| Crystal | Symmetry | Functional | Result |
|---|---|---|---|
| Ga4TeSeS2 | Pm, no. 6 | PET-OMAD-S (machine-learned potential) | cell volume 204.7 Å³; number of formula units Z 1; volume per atom 25.59 Å³ |
| AlSnS2 | R-3m, no. 166 | r2SCAN | cell volume (hexagonal axes, Z = 3) 254.0 Å³ |